DFT results

* orthorhombic Mo3Gd2O12, native oxygen interstitial: r2SCAN meta-GGA O binding energy (one added atom) -1.16 eV, relaxation volume of one O interstitial 3.7 Å3, change in the cell's net magnetic moment due to a single oxygen interstitial 0.00 μ_B
* GaTi8C4 [I4/m], oxygen at an interstitial site: r2SCAN meta-GGA O binding energy (one added atom) 5.02 eV, relaxation volume of one O interstitial 0.7 Å3, change in the cell's net magnetic moment due to a single oxygen interstitial 0.00 μ_B